DFT results

| crystal | space group | system | theory | remark | lattice thermal conductivity within one 100 nm grain (a) [W/(m K)] | lattice thermal conductivity within one 100 nm grain (b) [W/(m K)] | lattice thermal conductivity within one 100 nm grain (c) [W/(m K)] |
|---|---|---|---|---|---|---|---|
| SrGaAs | Pnma | at 600 K | r²SCAN+rVV10 | metallic, and in good metals electrons carry most of the heat; the lattice part leaves out scattering by electrons, so may be too high | 1.2 | 1.8 | 0.98 |
| tetragonal Ge1 Hf1 O4 | I41/amd, #141 | at 300 K | r²SCAN | - | 7.7 | 7.7 | 8.7 |
| monoclinic ordered Ge0.5Si0.5 | C2/m, #12 | at 600 K | r²SCAN | - | 5.0 | 11 | 6.0 |
| monoclinic wolframite-type CuWO4 | P2/c, #13 | at 300 K | r²SCAN | - | 4.9 | 4.5 | 5.2 |